With r²SCAN+rVV10, we obtain for Ba8GeN2 (space group C2/m) a number of electrons outside the atoms per formula unit of 0.48.
With r²SCAN, we obtain for Ca<sub>5</sub>Ge<sub>2</sub>As (space group I4/mcm) a number of electrons outside the atoms per formula unit of 0.38.
With r²SCAN, we obtain for Ca<sub>5</sub>PtGe<sub>2</sub> (space group I4/mcm) a number of electrons outside the atoms per formula unit of 0.03.
With r²SCAN, we obtain for Sc<sub>5</sub>Zr<sub>3</sub> (space group Pmm2) a number of electrons outside the atoms per formula unit of 0.47.
Calculations on La<sub>6</sub>C<sub>3</sub>F<sub>2</sub> (space group C2/m) with r²SCAN yield a number of electrons outside the atoms per formula unit of 0.07.
Calculations on Ba<sub>9</sub>Sb<sub>3</sub>N<sub>2</sub> (space group P-3m1) with r²SCAN+rVV10 yield a number of electrons outside the atoms per formula unit of 0.26.
Calculations on Ca8AgN4 (space group I4/m) with r²SCAN yield a number of electrons outside the atoms per formula unit of 0.22.